{"compound": "K5TlBr6", "space_group": "C2/m", "method": "r2SCAN+rVV10", "shear modulus μ [GPa]": 8.7, "elastic modulus [GPa]": 22.6, "negative ratio of transverse to axial strain": 0.30, "volumetric mass density [g/cc]": 3.46, "B [GPa]": 18.4, "universal elastic anisotropy (A_U)": 3.5}
{"compound": "CaSb₂F₁₂", "space_group": "C2, no. 5", "method": "r2SCAN+rVV10", "shear modulus μ [GPa]": 10.3, "elastic modulus [GPa]": 26.3, "negative ratio of transverse to axial strain": 0.27, "volumetric mass density [g/cc]": 4.03, "B [GPa]": 18.8, "universal elastic anisotropy (A_U)": 1.5}
{"compound": "Y-Pd-Al compound Y₂PdAl", "space_group": "P4/mmm, no. 123", "method": "r2SCAN", "shear modulus μ [GPa]": 31.2, "elastic modulus [GPa]": 82.5, "negative ratio of transverse to axial strain": 0.32, "volumetric mass density [g/cc]": 5.74, "B [GPa]": 75.8, "universal elastic anisotropy (A_U)": 1.4}
{"compound": "yttrium iridium silicide (Y₂IrSi₃)", "space_group": "Fmmm, no. 69", "method": "r2SCAN", "shear modulus μ [GPa]": 74.8, "elastic modulus [GPa]": 185, "negative ratio of transverse to axial strain": 0.24, "volumetric mass density [g/cc]": 6.49, "B [GPa]": 112, "universal elastic anisotropy (A_U)": 0.51}
{"compound": "SrCa3Hf4O12", "space_group": "Pm", "method": "r2SCAN", "shear modulus μ [GPa]": 99, "elastic modulus [GPa]": 249}
{"compound": "NiCuAl", "space_group": "P3m1", "method": "r2SCAN", "shear modulus μ [GPa]": 51, "elastic modulus [GPa]": 138}
{"compound": "indium niobium molybdenum oxide (InNb₂MoO₆)", "space_group": "Amm2, no. 38", "method": "r2SCAN", "shear modulus μ [GPa]": 36, "elastic modulus [GPa]": 95}
{"compound": "Ti-Ag-In compound Ti₆AgIn₅", "space_group": "Cmmm, no. 65", "method": "r2SCAN", "shear modulus μ [GPa]": 62.3, "elastic modulus [GPa]": 155, "negative ratio of transverse to axial strain": 0.24, "volumetric mass density [g/cc]": 7.07, "B [GPa]": 101, "universal elastic anisotropy (A_U)": 0.53}
{"compound": "potassium manganese selenide (K₂MnSe₂)", "space_group": "Ibam, no. 72", "method": "r2SCAN", "shear modulus μ [GPa]": 11, "elastic modulus [GPa]": 28}
{"compound": "ilmenite-type MnNaCl₃", "method": "r2SCAN+U", "shear modulus μ [GPa]": 13.1, "elastic modulus [GPa]": 34.5, "negative ratio of transverse to axial strain": 0.32, "volumetric mass density [g/cc]": 2.61, "B [GPa]": 31.0, "universal elastic anisotropy (A_U)": 0.20, "experiment": "density = 2.62 g/cm³ (ilmenite type, 293 K, immersion in toluene)"}
{"compound": "C₁₁H₂₀N₂O₃", "space_group": "P1, no. 1", "method": "r2SCAN+rVV10", "shear modulus μ [GPa]": 7.7, "elastic modulus [GPa]": 19.6, "negative ratio of transverse to axial strain": 0.28, "volumetric mass density [g/cc]": 1.31, "B [GPa]": 13.3, "universal elastic anisotropy (A_U)": 1.2}
{"compound": "palladium zirconium antimonide (Pd₂ZrSb)", "space_group": "P6₃/mmc, no. 194", "method": "r2SCAN", "shear modulus μ [GPa]": 40.0, "elastic modulus [GPa]": 110, "negative ratio of transverse to axial strain": 0.38, "volumetric mass density [g/cc]": 9.46, "B [GPa]": 146, "universal elastic anisotropy (A_U)": 0.30}
{"compound": "Ta-Ir-Zn compound TaIr₂Zn", "space_group": "I4/mmm, no. 139", "method": "r2SCAN", "shear modulus μ [GPa]": 113, "elastic modulus [GPa]": 298, "negative ratio of transverse to axial strain": 0.32, "volumetric mass density [g/cc]": 17.7, "B [GPa]": 273, "universal elastic anisotropy (A_U)": 0.72}
{"compound": "TaV2Al", "space_group": "Fm-3m", "method": "r2SCAN", "shear modulus μ [GPa]": 92, "elastic modulus [GPa]": 230}
{"compound": "Mo-Ru compound Mo₈Ru", "space_group": "I4/mmm, no. 139", "method": "r2SCAN", "shear modulus μ [GPa]": 117, "elastic modulus [GPa]": 307, "negative ratio of transverse to axial strain": 0.32, "volumetric mass density [g/cc]": 10.4, "B [GPa]": 277, "universal elastic anisotropy (A_U)": 0.17}
{"compound": "barium lanthanum cadmium selenide (BaLa₂CdSe₅)", "space_group": "I4/mcm, no. 140", "method": "r2SCAN+rVV10", "shear modulus μ [GPa]": 19, "elastic modulus [GPa]": 52}